Simulation summary

Formula  Symmetry  Theory  Magnetic moment per formula unit [μB]
sodium zirconium telluride (NaZr3Te6)  No. 162  rev-vdW-DF2  0.00
HSi2O3Cl  R3  r2SCAN+rVV10  0.00